Calculated properties

According to r²SCAN, LaBiO3 (R3c) has a highest mode slope of -3.0 cm-1/GPa, a highest mode Gruneisen parameter of -0.22, a least Gruneisen parameter of modes from 50 cm-1 of -0.8 and a bulk modulus of 39 GPa.
According to DD-RSH-CAM, antisite Se on the Mo sublattice in 2H-MoSeS (P6_3mc, #186) has a transition level above valence band (+1/0) of 0.01 eV, a transition level below conduction band (+1/0) of 1.33 eV, a transition level above valence band (0/-1) of 0.71 eV and a transition level below conduction band (0/-1) of 0.62 eV.
According to r²SCAN, a neutral vacant Ge site in Zr5Ge3 (P6_3/mcm, #193) (Ge-rich) has a formation energy of 4.2 eV.
According to r²SCAN, Ca2LaAu3 (Cmmm) has a bulk modulus of 61 GPa.
According to r²SCAN, Ba3SrZn4O8 (Pm, #6) has a highest zone-centre vibration of the computed cell of 670.0 cm⁻¹ and an energy of mixing from SrZnO2 and BaZnO2 in the Pnma structure of 8.585 meV/atom.
At the r2SCAN+rVV10 level, La4GaTeSe2 (P2/m) shows a formation energy of -1.7 eV per atom.
At the r²SCAN level, La3Ni2Si2 (Immm, #71) shows a states at the Fermi level per eV per atom of its element (La 5d) of 0.78, a states at the Fermi level per eV per atom of its element (La 4f) of 0.077, a states at the Fermi level per eV per atom of its element (Ni 3d) of 0.63 and a states at the Fermi level per eV per atom of its element (Si 3p) of 0.54.
According to HSE06, YbS2 (P-1, #2) has a calculated band gap of 0.0 eV.
According to r²SCAN, Cr2B (I4/mcm, #140) has a shear modulus of 205 GPa and a Young's modulus of 506 GPa.
At the r2SCAN+rVV10 level, alpha-MoO3·H2O shows an energy above hull of 23 meV/atom, a cohesive energy of 4.79 eV/atom and a density of 3.55 g/cm³. As measured, it has a density of 3.4 g/cm³ (triclinic).
According to r²SCAN, Mg5InAl2 (I4/mcm, #140) has a unscreened plasma energy of free electrons of 5.51 eV, a least unscreened plasma energy over polarisations of 5.44 eV, a lowest plasmon of 12.06 eV, a plasmonic quality −ε1/ε2 at 633 nm of 1.5, a sunlight absorbed by an opaque piece of 17 % and a daylight through a 10 nm film of 17 %.
At the r2SCAN+U level, Mn6(PO4)4·H2O (Cc, #9) shows a nearest neighbours (H–O) of 0.97 Å, a nearest neighbours (P–O) of 1.53 Å and a nearest neighbours (Mn–O) of 2.06 Å.
At the r²SCAN level, a neutral vacant S site in BaZnOS (Cmcm, #63) (S-rich) shows a formation energy of 3.9 eV.
According to r2SCAN+rVV10, CsSrZnCl5 (C2/c) has a field gradient Vzz (Cs) of 7.45 ×10²¹ V/m², a field gradient's asymmetry (Cs) of 0.77, a quadrupole coupling size (Cs) of 0.618 MHz, a highest NQR line (Cs) of 0.124 MHz, a field gradient Vzz (Sr) of -7.62 ×10²¹ V/m² and a field gradient's asymmetry (Sr) of 0.44.
At the r2SCAN+rVV10 level, non-crystalline Si0.53B0.25Sr0.22O0.79N0.57 (remark: a learned potential made the glass) shows a harmonic heat capacity (100 K) of 0.234 J/(g K), a harmonic heat capacity (150 K) of 0.355 J/(g K), a harmonic heat capacity (200 K) of 0.458 J/(g K), a harmonic heat capacity (250 K) of 0.545 J/(g K), a harmonic heat capacity (300 K) of 0.618 J/(g K) and a harmonic heat capacity (400 K) of 0.730 J/(g K).
According to r²SCAN, V2FeIr9 (P4/mmm, #123) has a states at Fermi level with spin-orbit coupling of 0.69 per eV per atom and a cohesive energy with spin-orbit coupling of 6.35 eV/atom.
According to r²SCAN, Fe5Ni4 (I4/mmm) has a density of 8.38 g/cm³, an energy above competing phases of 68 meV/atom, a cohesive energy of 4.69 eV/atom and a states at Fermi level of 0.75 per eV per atom.
At the PBEsol level, KLiPdCl6 (P312) shows a lowest optical phonon at the zone centre (negative if imaginary) of 37.57 cm⁻¹, a mean electronic relative permittivity of 3.588 and a long-wavelength refractive index (mean over directions) of 1.894.
At the PBEsol level, MnCo (P4/mmm) shows a largest atomic moment of 2.13 μB, a magnetisation of 0.00 T and a size of the spin polarisation at Fermi level of 0.00 %.
At the PBEsol+DMFT level, Ba2LaRuO6 (R-3) shows a largest lasting moment of a d shell in the paramagnet of 2.389 μB and a largest instantaneous moment of a d shell of 2.700 μB.
According to r²SCAN, Ag5SnSe5 (C2/m, #12) has a plasma frequency of 3.31 eV, a rms Fermi velocity of 4.85 ×10⁵ m/s, a resistivity times mean free path of 22.8 ×10⁻¹⁶ Ω m², a lowest plasma frequency of 2.16 eV, a highest plasma frequency of 4.09 eV and a resistivity times mean free path along best axis of 15.3 ×10⁻¹⁶ Ω m².
At the r²SCAN level, La2YRh4Ge3 (P-4m2) (remark: metallic, and in good metals electrons carry most of the heat) shows a bulk over shear modulus of 3.38, a longitudinal sound speed of 4.51 km/s, a transverse sound speed of 2.08 km/s, a mean sound speed of 2.34 km/s, a Debye temperature of 258 K and a minimum lattice thermal conductivity of 0.66 W/(m K).
At the HSE06 level, SrEu4Mg (P4/mmm) shows a bulk modulus of 13 GPa.
According to MACE-MPA-0 (machine-learned potential), BaPtCdGa2 (I-4m2) (-2.25% uniaxial strain along [110]) has a volume of 23 Å³ per atom.
At the r²SCAN level, In6GaP7 (R3) shows a bulk modulus of 71 GPa.
At the r2SCAN+rVV10 level, SrPtBi2 (Cmmm, #65) shows a calculated band gap with spin-orbit coupling of 0.00 eV.
At the HSE06 with spin–orbit coupling level, AgInTe2 (P-4m2, #115) shows a undoped conductivity over relaxation time (a, 300 K) of 0.00011 ×10¹⁸ per Ω m s, a undoped conductivity over relaxation time (a, 600 K) of 0.028 ×10¹⁸ per Ω m s, a undoped conductivity over relaxation time (a, 900 K) of 0.22 ×10¹⁸ per Ω m s, a undoped conductivity over relaxation time (c, 300 K) of 9.9e-05 ×10¹⁸ per Ω m s, a undoped conductivity over relaxation time (c, 600 K) of 0.025 ×10¹⁸ per Ω m s and a undoped conductivity over relaxation time (c, 900 K) of 0.21 ×10¹⁸ per Ω m s.
At the r²SCAN level, Ni3Ru2Ir4 (C2/m, #12) shows an interband ε2 (0.5 eV) of 169, an interband ε2 (0.75 eV) of 109, an interband ε2 (1 eV) of 83, an interband ε2 (1.25 eV) of 70, an interband ε2 (1.5 eV) of 67 and an interband ε2 (2 eV) of 46.
At the r²SCAN level, Ti(SO4)2 (R3, #146) shows a shear modulus of 25.7 GPa, a Young's modulus of 65.3 GPa, a Poisson ratio of 0.27, a density of 2.69 g/cm³, a hydrostatic bulk modulus of 46.5 GPa and a universal anisotropy index of 0.94.
At the r2SCAN+D3(BJ)-ATM level, a neutral vacant O site (site 9 of 9) in YZr4O9 (P1, #1) (28-atom cell, from the pure elements) shows a formation energy of 6.1 eV.
At the r2SCAN+rVV10 level, Rb5IBr4 (Immm) shows a formation energy of -1.9 eV per atom.
According to r2SCAN with spin–orbit coupling, TiVPt2 (P4/mmm, #123) has an orbital moments (spins along c, V) of 0.003 μB and an orbital moments (spins along a, V) of 0.004 μB.